Os solute in Cu by DFT (r2SCAN) → change in stacking fault energy per unit solute concentration 1.44 mJ/m² per at.%, γSF of the pure metal 51.1 mJ/m², misfit volume ΔV 3.76 Å3
Nb solute in Ru by DFT (r2SCAN) → change in stacking fault energy per unit solute concentration -14.332 mJ/m² per at.%, γSF of the pure metal 702.062 mJ/m², misfit volume ΔV 4.008 Å3